1. Rb$_{2}$Co$_{2}$O$_{5}$ [Cmce, #64]: r2SCAN+U net moment per formula unit 0.00 μB
2. WMoTe$_{3}$Se [Pm, #6]: optB86b-vdW magnetic moment 0.00 μB per formula unit
3. L11 NiCu: DFT (PBEsol) net moment 0.13 μB/formula unit
4. AgCrPuO$_{6}$ [P-31c, #163]: DFT (r2SCAN) total magnetic moment per formula unit 3.00 μB